First-principles data

optB88-vdW run on NiSn (#194) finished: D(E) averaged from about 0.4 eV below to about 0.4 eV above E_F = 0.513 states/eV per atom
linear response in PBEsol run on IrO2 (P42/mnm) finished: EPC constant λ = 0.16
optB88-vdW run on Y3GaN4 (P-4m2), on the lattice of In3GaN4 finished: theoretical minimum direct band gap = 1.886 eV
GGA-PBEsol run on ZnSnSe2 (#6) finished: unit-cell edge length a = 4.037 Å, b-axis lattice constant = 4.122 Å, length of lattice vector c = 6.455 Å, mass density = 5.529 g/cm^3, average nearest-neighbour interatomic distance = 2.529 Å, angle β between the conventional lattice vectors a and c = 107.0 °
GGA-PBEsol run on SrCd4 (#139) finished: ρλ figure of merit for c-axis transport = 12.66 10⁻¹⁶ Ω m²
PET-MAD-S 1.6 (machine-learned potential) run on AlB2-type TaB2, uniaxial [11-20] strain of -2.4% finished: strain-induced change in total energy = 7.509 meV/atom, uniaxial stress (tension positive) = -10.95 GPa
DD-RSH-CAM with spin-orbit coupling run on RbLi2AcF6 (#123) finished: theoretical energy by which the lowest direct gap exceeds the band gap with the DD-RSH-CAM functional = 0.07 eV
GGA-PBEsol run on Ho5In3 (#65) finished: mass density = 9.34 g/cm^3, D(E_F) = 1.16 per eV per atom
r²SCAN run on Y3Sc2Ge3 (#193) finished: spin polarization of the current (negative for minority spin) = 62 %, minimum plasma frequency over all directions = 1.70 eV, maximum plasma frequency over all directions = 1.97 eV, resistivity–mean free path product = 41.4 10⁻¹⁶ Ω m², best-axis ρλ product = 31.8 10⁻¹⁶ Ω m², (ρλ)_max (worst axis) = 48.7 10⁻¹⁶ Ω m²
GGA-PBE run on CoRhAl3 (#156) finished: ΔE_f = -0.62 eV atom⁻¹
r²SCAN run on cubic LaH3 finished: mass density = 5.45 g/cm^3, energy above the lowest-energy combination of other phases = -29 meV/atom, atomization energy per atom = 3.41 eV atom⁻¹ [experimental value: density = 5.28 g/cm³ (fcc)]
LDA run on Cd3STe2 (#119) finished: effective mass of electrons = 0.04 m_e
PBEsol+DMFT at 600 K run on MnF (#166), double counting: following, kelvin: 600 finished: spectral weight on magnetic ions normalised to the total at the poorer edge of the DMFT energy gap, assigned 0 if there is no gap or a broad band sets it = 0.0 %
r2SCAN+rVV10 run on YIn2Te (#123) finished: mass density = 6.56 g/cm^3, energy above the lowest-energy combination of other phases = 153 meV/atom, atomization energy per atom = 3.77 eV atom⁻¹, D(E_F) = 0.39 per eV per atom
r²SCAN run on Mn2FeGa (Cmcm) finished: theoretical band gap = 0.00 eV
r2SCAN+D4 run on P2S3 (C2) finished: ΔE_f = -0.18 eV atom⁻¹ [experimental value: P2S3 (phase not stated): formation enthalpy = -19.2 kcal/mol (298 K)]
r²SCAN run on Lu2Re2Si2C (#12) finished: theoretical band gap = 0.00 eV
GGA-PBEsol run on Nb2Mo (#164) finished: product of resistivity and electron mean free path, averaged over directions = 5.623 10⁻¹⁶ Ω m², product of resistivity and electron mean free path in the ab plane = 5.589 10⁻¹⁶ Ω m², ρλ figure of merit for c-axis transport = 5.691 10⁻¹⁶ Ω m², ν (Hill average) = 0.377, speed of sound (longitudinal, polycrystalline) = 5.534 km s⁻¹, polycrystalline transverse sound velocity = 2.459 km s⁻¹
PBEsol+DMFT at 600 K with a fixed double counting run on ZrFeSb (#62), double counting: fixed, kelvin: 600 finished: spectral weight on magnetic ions normalised to the total at the poorer edge of the DMFT energy gap, assigned 0 if there is no gap or a broad band sets it = 0.0 %
r²SCAN run on Hg3SO4 (P1), no spin finished: theoretical minimum direct energy gap = 2.36 eV
r2SCAN+rVV10 run on Li2Ge3ON4 (#4) finished: V/N = 10.8 Å^3/atom
r²SCAN run on RbWTe3 (P63/mmc) finished: mass density = 6.31 g/cm^3, energy above the lowest-energy combination of other phases = 176 meV/atom, atomization energy per atom = 3.43 eV atom⁻¹, D(E_F) = 0.57 per eV per atom
HSE run on ordered Mg0.5Cd0.5Se (#26) finished: theoretical minimum direct energy gap = 2.57 eV
r²SCAN run on rock-salt TiN (Fm-3m), +1% uniaxial strain along [111] finished: D(E) averaged from about 0.2 eV below to about 0.2 eV above E_F = 0.412 states/eV per atom, mean Fermi velocity ⟨v_F⟩ = 7.201 10⁵ m/s, free-carrier plasma energy averaged over all directions = 7.817 eV, ω_p (basal plane) = 7.867 eV, Drude plasma energy ħω_p along the c axis = 7.718 eV, product of resistivity and electron mean free path, averaged over directions = 6.022 10⁻¹⁶ Ω m² [experimental value: unstrained TiN (Fm-3m): plasma energy = 7 eV]